Computed values

r2SCAN+U predicts that Fe₂CuLi₆O₁₀ in P-1, no. 2 has a ρ_calc of 3.76 g/cm^3, an energy relative to competing phases of 86 meV atom⁻¹ and an electronic DOS g(E_F) of 0.27 per eV per atom. DFT-r2SCAN gives CaSrSi₂N₄ in Pc, no. 7 a ρ_calc of 3.78 g/cm^3, an energy relative to competing phases of 15 meV atom⁻¹ and an energy of cohesion of 5.44 eV atom⁻¹.